cubic Cd2AgSn [F-43m] by PET-OMAD-S (machine-learned potential) -> unit cell volume (16 atoms) 338.9 Å³
Tl2CuNbSe4 [C2] by HSE -> unit cell volume (16 atoms) 476.0 Å³
monoclinic K2Ti(O2)F4·H2O [P2_1/c] by r²SCAN -> unit cell volume 625.4 Å³, number of formula units Z 4, volume per atom 13.03 Å³
rhombohedral Li2TcI6 [R-3] by r2SCAN+rVV10 -> unit cell volume (hexagonal axes, Z = 3) 876.4 Å³, volume per atom 32.46 Å³